{"compound": "cubic K2RbP", "space_group": "#225", "method": "QSGW", "least direct gap by QSGW [eV]": 2.68}
{"compound": "tetragonal NbBO4", "space_group": "#141", "method": "QSGW", "least direct gap by QSGW [eV]": 5.46}